Calculated properties

At the r2SCAN level, orthorhombic yttrium orthoferrite shows a formation enthalpy of -2.81 eV per atom. At the r2SCAN level, ScTi2Ru (space group Immm) shows an unscreened free-electron (Drude) plasma energy of 3.52 eV, a smallest principal value of unscreened ħω_p of 3.18 eV, a lowest plasmon energy ħω_pl of 9.20 eV, a fraction of incident sunlight absorbed by an opaque specimen of 44 %, a luminous transmittance of a 10 nm thick film of 16 % and a width of the hyperbolic region of 0.00 eV. At the r2SCAN level, a neutral B interstitial in Ag7Cu (space group P4/mmm) (32-atom cell, Cu-rich) shows an E_f of 1.53 eV. At the r2SCAN level, Mn2RhPt5 (space group Pbam) shows a Mn–Pt nearest-neighbor distance of 2.72 angstrom, a smallest platinum–platinum separation d_min of 2.74 angstrom and a Rh–Pt nearest-neighbor distance of 2.74 angstrom.